- Hf3Si2 (P4/mbm, #127), -3% biaxial strain in the (110) plane, other dimensions held: HSE06 density of states within about 0.2 eV of the Fermi level 0.517 states/eV per atom, energy relative to the unstrained cell 38.37 meV/atom, mean in-plane stress, positive in tension -12.01 GPa
- LaCu5Si3 (Cmcm, #63): r²SCAN field gradient Vzz (La) 1.92 ×10²¹ V/m², field gradient's asymmetry (La) 0.16, quadrupole coupling size (La) 9.56 MHz, highest NQR line (La) 2.04 MHz
- RbZn2(BO3)Br2 (R32, #155): r²SCAN strongest Raman line 61 cm-1, strongest Raman line percent of area 67, strongest Raman line efficiency 72 ×10⁻⁹ per cm per sr, total Raman efficiency 110 ×10⁻⁹ per cm per sr, mean electronic permittivity 2.55
- Bi3(TeO6)(BO3) (P63, #173), tin-on-bismuth substitution (Sn_{Bi}): r2SCAN with HSE06 band edges emission width at 300 K (hole capture at charge -1) 0.63 eV